Task: estimate the DFT-r2SCAN result for ZrP2S6 in No. 84.
Answer: strongest IR peak position 602 cm^-1, IR intensity of the most intense mode 946 km/mol, total integrated IR intensity 3230 km/mol and highest polar LO phonon frequency 629 cm^-1

Q: What does DFT-r2SCAN give for SnNbF6 in No. 12?
A: The V/N is 18.7 Å³ per atom.

Q: What does HSE06+BSE give for CHN in No. 107 (at 4 GPa)?
A: The binding energy of the first direct exciton is 2.705 eV, the spectral position of the lowest-energy bright exciton is 6.238 eV and the refractive index at 589 nm including excitonic effects is 1.737.

Q: What does DFT-r2SCAN give for Cu2MnGeSe4 in No. 31?
A: The m*_DOS (electrons) is 0.18 mₑ, the N_C (300 K) is 2e+18 per cm³, the energy offset of the next same-spin conduction band is 0.39 eV, the effective mass of a hole (m*_h) is 1.2 mₑ, the valence-band density-of-states effective mass is 1.5 mₑ and the effective valence band density of states (300 K) is 4.4e+19 per cm³.